Computed values

| Formula | Method | Remark | Result |
|---|---|---|---|
| ZnO(10−10) covered by CoAl(110) | r2SCAN+rVV10 | - | spacing 1.78 Å |
| BaO(001) covered by Pt(111) | r2SCAN+rVV10 | - | spacing 2.37 Å |
| CaWO4(001) covered by Cr(110) | r2SCAN+rVV10 | - | spacing 1.61 Å |
| rutile-structured TiO2(110) covered by Rh(001) | r2SCAN+rVV10 | - | spacing 1.72 Å |
| NiGe(011) covered by RuAl(110) | r2SCAN+rVV10 | - | spacing 1.85 Å |
| 1L antimonene contacted by NbN(100) | r2SCAN+rVV10 | the sheet didn't stay whole | spacing 2.857 Å; work function of the contact 3.186 eV; change of vacuum level on adding the sheet 0.731 eV |
| Sc2O3(110) covered by Bi(0001) | r2SCAN+rVV10 | - | spacing 2.55 Å |